Y3CmS6 in P2_1/m by r²SCAN → formation energy per atom -2.38 eV/atom
Nb2Mo2CN3 in P2/m by SevenNet-0 (machine-learned potential) → formation energy per atom -0.51 eV/atom
LiIn5Se4S4 in F-43m by r²SCAN+rVV10 → formation energy per atom -0.81 eV/atom
NiPd4 in P-3m1 by r²SCAN → formation energy per atom 0.00 eV/atom
SrAu2Sn2 in P4/nmm by r²SCAN → formation energy per atom -0.59 eV/atom
Mg8Pt2Au in C2/m by r²SCAN → formation energy per atom -0.57 eV/atom
half-Heusler NaCdAs by GGA-PBEsol → formation energy per atom -0.32 eV/atom
Cs2PdH4 in P4_2/mnm by optB86b-vdW → formation energy per atom -0.31 eV/atom
TaZnAl2 in I-4m2 by HSE → formation energy per atom -0.22 eV/atom
Hf4NbMoN6 in Amm2 by rMS-RPBEl (remark: doubtful: it includes the strain energy of another functional's geometry) → formation energy per atom -1.25 eV/atom
TiMo2NbC4 in Pmm2 by GGA-PBEsol → formation energy per atom -0.40 eV/atom
In4BiSb3 in I4mm by HSE06+D3(BJ) → formation energy per atom -0.01 eV/atom